First-principles data

amorphous O₆₀Ga₄₀, Fe-on-Ga substitution, mean over sites by HSE (remark: this method failed its lab check; a learned potential made the glass) => charge-state transition level (+1/0) referenced to the VBM 0.97 eV, charge-state transition level (+1/0) under the CBM 2.78 eV, charge-state transition level (0/-1) referenced to the VBM 3.36 eV, charge-state transition level (0/-1) under the CBM 0.39 eV